Computed values

Task: estimate the r2SCAN+rVV10 result for KAcTc2O6 (P4/mmm).
Answer: magnetic moment 0.00 μB/formula unit

Task: estimate the r2SCAN+U result for Co2InAlO6 (Fdd2).
Answer: net moment per formula unit 0.00 μB

Task: estimate the r2SCAN+rVV10 result for AgAs (P2_12_12_1).
Answer: total magnetic moment 0.00 μB per formula unit

Task: estimate the DFT (r2SCAN) result for Rb2WNF5 (Cm).
Answer: magnetic moment 0.00 μB/formula unit

Q: What does DFT (r2SCAN) give for Ba2ScO2(BO3) (Pnma)?
A: The total magnetic moment is 0.00 μB per formula unit.

Task: estimate the DFT (r2SCAN) result for Mn9Si7N16 (P-4).
Answer: total spin moment per formula unit 3.00 μB

Task: estimate the DFT (r2SCAN) result for Mg2NbO2F3 (Pnma).
Answer: net magnetisation 0.00 μB per formula unit

Task: estimate the HSE12 result for CoPd7 (Fm-3m) (remark: doubtful).
Answer: net moment per formula unit 4.88 μB